Calculated properties

Compound	Symmetry	Functional	Result
Ag₂CdCl₆Pb	R3	r²SCAN	unit cell volume (hexagonal axes) 780.0 Å³; number of formula units Z 3
Ag₃Mg₅	Cmmm	GGA-PBEsol	volume of the conventional unit cell (Z = 2) 296.3 Å³; volume per atom 18.52 Å³
O₈Zn₂Zr₃	C2/m	HSE06	unit cell volume (26 atoms) 333.9 Å³
AlMn₂Zn	P4/mmm	PET-OMat-S (machine-learned potential)	cell volume V 52.87 Å³; number of atoms in the cell 4
Li16Tl15Zn16AuS32	P1	r²SCAN	cell volume 1684 Å³; number of formula units Z 1
Ru2TiSb	I4/mmm	r²SCAN	cell volume V 122.9 Å³; number of formula units Z 2
Ge₃Si₄	R3m	PET-OMat-S (machine-learned potential)	cell volume V (hexagonal axes) 912.6 Å³; number of atoms in the cell 42
eta-Cu₂In	P6₃/mmc	PET-OMat-S (machine-learned potential)	cell volume V 92.26 Å³; number of atoms in the cell 6